{"compound": "Zn3Ag3Al2", "space_group": "P-62m", "method": "PET-OMAD-S (machine-learned potential)", "cell volume V [Å³]": 126.5, "number of atoms in the cell": 8}
{"compound": "Au2Ag3", "space_group": "No. 71", "method": "r²SCAN", "conventional cell volume [Å³]": 173.9, "number of atoms in the cell": 10}
{"compound": "H2B2P2O7", "space_group": "No. 18", "method": "r²SCAN", "cell volume V [Å³]": 277.4, "number of atoms in the cell": 26, "volume per atom [Å³]": 10.67}
{"compound": "Ag2SiTeS2", "space_group": "No. 44", "method": "r2SCAN+rVV10", "volume of the unit cell (Z = 2) [Å³]": 288.0, "volume per atom [Å³]": 24.00}
{"compound": "Ir2AgZn2B2", "space_group": "No. 139", "method": "r²SCAN", "unit-cell volume (Z = 2) [Å³]": 174.0}
{"compound": "TiBrCl", "space_group": "P4/nmm", "method": "GGA-PBE", "cell volume [Å³]": 135.5, "number of formula units Z": 2, "volume per atom [Å³]": 22.58}
{"compound": "BaBiO2I", "space_group": "No. 107", "method": "r2SCAN-L", "unit cell volume (Z = 2) [Å³]": 247.1}
{"compound": "Ba3Ti3O6(BO3)2", "space_group": "No. 157", "method": "r²SCAN", "unit-cell volume [Å³]": 258.0, "number of atoms in the cell": 20, "volume per atom [Å³]": 12.90}
{"compound": "VWSe3Te", "space_group": "No. 156", "method": "r2SCAN+rVV10", "conventional cell volume [Å³]": 131.0, "number of formula units Z": 1}
{"compound": "Sc5Sb2", "space_group": "No. 63", "method": "r2SCAN+rVV10", "unit-cell volume [Å³]": 650.2, "number of formula units Z": 4}
{"compound": "MoReS4", "space_group": "No. 187", "method": "rev-vdW-DF2", "volume of the conventional unit cell (Z = 1) [Å³]": 106.0}
{"compound": "Rh4PdBe5", "space_group": "No. 123", "method": "r²SCAN", "cell volume (10 atoms) [Å³]": 106.7, "volume per atom [Å³]": 10.67}
{"compound": "CoPd2Ni4", "space_group": "No. 160", "method": "MACE-MPA-0 (machine-learned potential)", "unit cell volume (hexagonal axes) [Å³]": 260.6, "number of atoms in the cell": 21}
{"compound": "Ba2GaO3F", "space_group": "No. 129", "method": "r²SCAN", "cell volume [Å³]": 219.2, "number of atoms in the cell": 14, "volume per atom [Å³]": 15.66}
{"compound": "AlBO3", "space_group": "P6322", "method": "r²SCAN", "unit cell volume [Å³]": 80.50, "number of atoms in the cell": 10}
{"compound": "ScTaO4", "space_group": "Cmc21", "method": "r²SCAN", "cell volume V (Z = 4) [Å³]": 303.3, "volume per atom [Å³]": 12.64}